Simulation summary

The point defect Ga_{Si} in ZnSiO3 in R32 (substitution level 1/8) was studied in DFT-LDA, where its calculated widest band gap in the vicinity of the Fermi level equals 3.252 eV and its calculated E_gap (HOMO-LUMO) equals 0.000 eV.
A sheet of tetradymite (Bi2Te2S) in R-3m (2 layers) was studied in PBE+D3(BJ), where its cleavage energy equals 0.43 J m⁻².